We ran LAK on NASICON-type RbTi2(PO4)3 and found that its volume of the conventional unit cell (hexagonal axes) is 1430 Å³, its number of formula units Z is 6 and its volume per atom is 13.24 Å³.